[r2SCAN+DMFT at 600 K with a fixed double counting] Fe₄NbHf (F4̄3m), double counting: fixed, bands: r2scan, kelvin: 600: magnetic-ion contribution to the states at the poorer edge of the DMFT gap (0 if there is no gap or a wide band sets it) = 0.00 %
[HSE06] ZrHfO₄ (Pc), Hf-site Mg neighboring H at an interstitial site, compositionally ordered alloy (remark: the host may rearrange around Mg_Hf–H_i(+2); a lower state of Mg_Hf–H_i(+2) may be missing; the host may rearrange around Mg_Hf(+1); a lower state of Mg_Hf(+1) may be missing): binding energy of the complex (positive if bound) for Fermi level at the host's own trapped hole's level = 0.60 eV
[r²SCAN] CaAu3In3 (Pmmn): unscreened Drude plasma energy = 4.98 eV, minimum unscreened plasma energy over polarizations = 4.50 eV, lowest volume plasmon energy Ep = 10.22 eV, plasmonic quality factor −ε1/ε2 at 633 nm = 0.95, solar absorptance αs (opaque) = 29 %, fraction of daylight transmitted by a 10-nm-thick film = 28 %
[r²SCAN] Sr3Pd7Sb2 (P2/m): unscreened Drude plasma energy = 3.23 eV, minimum unscreened plasma energy over polarizations = 2.54 eV, lowest volume plasmon energy Ep = 10.10 eV, solar absorptance αs (opaque) = 46 %, fraction of daylight transmitted by a 10-nm-thick film = 33 %, hyperbolic bandwidth = 0.00 eV